DFT results

## Ga2In2S5Se [C2, No. 5]
HSE results
conventional cell volume: 413.1 Å³
number of formula units Z: 2

## BrK3O [P4/mbm, No. 127]
HSE results
unit cell volume (10 atoms): 284.4 Å³

## HfSe3Ti [Pbcn, No. 60]
r²SCAN+rVV10 results
unit cell volume: 880.0 Å³
number of formula units Z: 8
volume per atom: 22.00 Å³

## Ac2TiO2N2 [I4/mmm]
r²SCANh results
volume of the unit cell (Z = 2): 209.2 Å³

## Si5Te6 [C2/m]
r²SCAN results
unit-cell volume: 557.0 Å³
number of atoms in the cell: 22

## PbRhO3 [Cmcm]
r²SCAN results
cell volume (20 atoms): 246.2 Å³
volume per atom: 12.31 Å³

## Ga4AlP2Bi3 [Cm]
PET-MAD-S 1.6 (machine-learned potential) results
unit cell volume: 535.6 Å³
number of atoms in the cell: 20
volume per atom: 26.78 Å³

## Al3TaTi2 [P2/m, No. 10]
r²SCAN results
cell volume: 97.18 Å³
number of formula units Z: 1

## Sn2Ge3Si7 [Cm]
GFN1-xTB (tight binding) results
volume of the conventional unit cell (Z = 2): 577.0 Å³

## SSc2Se [R-3m, No. 166]
r²SCAN results
cell volume (hexagonal axes): 228.1 Å³
number of atoms in the cell: 12

## AsNbO5 [P2_12_12_1, No. 19]
r²SCAN results
unit cell volume: 439.3 Å³
number of atoms in the cell: 28
volume per atom: 15.69 Å³

## Al3Ta [Fm-3m, No. 225]
MACE-MPA-0 (machine-learned potential) results
unit-cell volume (Z = 4): 259.0 Å³
volume per atom: 16.19 Å³

## alpha-N4Si3
PET-MAD-S 1.6+D3(BJ) (machine-learned potential) results
unit cell volume: 289.8 Å³
number of formula units Z: 4

## Bi7F11O5 [C2, No. 5]
AM05 results
unit cell volume (46 atoms): 694.1 Å³

## AgO3Se [P2_1/m, No. 11]
r²SCAN+rVV10 results
conventional cell volume (10 atoms): 138.4 Å³

## KMnPaSe4 [P2_1/m, No. 11]
r²SCAN+rVV10 results
volume of the conventional unit cell: 385.8 Å³
number of formula units Z: 2

## Na2O13Ti6 [C2/m, No. 12]
vdW-DF2 results
volume of the conventional unit cell (42 atoms): 542.6 Å³

## InSb [Pmmn, No. 59]
GGA-PBEsol results
cell volume V: 107.3 Å³
number of formula units Z: 2

## CNbSiV [R3m, No. 160]
GGA-PBE results
conventional cell volume (hexagonal axes, Z = 3): 155.9 Å³

## Ge4HfNi2Zr [P4mm, No. 99]
r²SCAN results
cell volume V (8 atoms): 127.8 Å³

## BrClRb2 [P4mm, No. 99]
PET-MAD-S 1.6 (machine-learned potential) results
cell volume: 395.3 Å³
number of atoms in the cell: 12

## C16H10Br12 [P-1]
r²SCAN+rVV10 results
unit-cell volume (Z = 1): 631.9 Å³

## P4Ru6Sr [P-6m2, No. 187]
r²SCAN results
unit cell volume (11 atoms): 156.4 Å³

## BiKMg [P4/nmm, No. 129]
PET-OMat-S (machine-learned potential) results
unit-cell volume: 208.6 Å³
number of formula units Z: 2

## Mg3ZnO4 [P-6m2]
LDA results
cell volume V: 85.67 Å³
number of atoms in the cell: 8
volume per atom: 10.71 Å³

## Cl8Mn3Na2 [R-3m, No. 166]
r²SCAN+U+rVV10 results
unit cell volume (hexagonal axes, 39 atoms): 921.6 Å³

## Zr10NiSnSb4 [I422]
r²SCAN results
volume of the unit cell (Z = 2): 689.9 Å³

## Rb2BaCd2O4 [C2/m]
r²SCAN results
unit cell volume (18 atoms): 381.3 Å³

## Ge2S3Sc2Se2 [P3m1, No. 156]
LDA results
cell volume V (9 atoms): 183.9 Å³
volume per atom: 20.43 Å³

## KLi5O3 [P4/nmm, No. 129]
r²SCAN results
volume of the conventional unit cell: 176.0 Å³
number of formula units Z: 2

## Ac2BaO4 [I-42d, No. 122]
HSE results
cell volume V: 489.7 Å³
number of formula units Z: 4
volume per atom: 17.49 Å³

## NiO6SbSc2 [P-1, No. 2]
r²SCAN+U+rVV10 results
cell volume V (40 atoms): 501.6 Å³
volume per atom: 12.54 Å³